First-principles data

Task: estimate the BEEF-vdW result for trigonal PbMnZnF6 [P312, No. 149] (remark: another spin order may be lower).
Answer: magnetic moment 5.00 μB per formula unit

Q: What does r2SCAN+rVV10 give for ScGaSb2 [Cmcm]?
A: The magnetic moment is 0.00 μB per formula unit.